Task: estimate the RPBE result for the (001) Ni3Mo surface (Pmmn).
Answer: adsorption energy of whole N2 in RPBE -0.25 eV

Q: What does RPBE give for the (101) CoErSi surface (Pnma)?
A: The adsorption energy of whole N2 in RPBE is -0.98 eV.